Calculated properties

PBE predicts that Pb3C2Sn (C222_1) has a volume of the conventional unit cell of 599.3 Å³, a number of formula units Z of 4 and a volume per atom of 24.97 Å³.
r²SCAN+rVV10 gives RaAgTeF (P4/nmm) a volume of the conventional unit cell (Z = 2) of 206.7 Å³.
SevenNet-l3i5 (machine-learned potential) gives the Zr-Ni-Zn compound ZrNi6Zn (P-6m2) a volume of the conventional unit cell of 98.10 Å³ and a number of formula units Z of 1.
PBEsol predicts that MoAg (P21/m) has a volume of the conventional unit cell of 63.96 Å³, a number of formula units Z of 2 and a volume per atom of 15.99 Å³.